Calculated properties

At the HSE06 level, intermetallic MgHfPt₂Bi₂ [I-42d, No. 122] shows a calculated fundamental gap including spin–orbit effects of 0.00 eV. According to r2SCAN, Rb2LiAlF6 [Fm-3m] has a volume per atom of 13 Å^3/atom. At the PBEsol level, sodium calcium nickel hydride (NaCaNi₂H₆) [Fm-3m, No. 225] shows a net spin moment of 0.0 μB/atom. According to SevenNet-0 (machine-learned potential), barium cobalt palladium nitride (Ba₂CoPdN) [P4/mmm, No. 123] has a volume per atom of 24 Å^3/atom. At the BLYP level, europium titanate (EuTiO₃) [Pm-3m, No. 221] shows a ΔE_f of -3.2 eV atom⁻¹. At the r²SCAN with HSE06 band edges level, the a-SiO₂–Hf₃Ca interface (remark: a learned potential made the glass; doubtful) shows a p-SBH of 6.21 eV. At the r²SCAN+rVV10+SOC level, WMo2SSe5 [Cm] shows a volume per atom of 20 Å^3/atom. At the r²SCAN shifted to the HSE06 gap level, ordered Ga₀.₅Al₀.₅N [Pmc2₁, No. 26] shows a refractive index n_a at 589 nm of 2.14, a refractive index for 589 nm light polarised parallel to the b-axis of 2.14 and a c-axis refractive index at 589 nm of 2.17.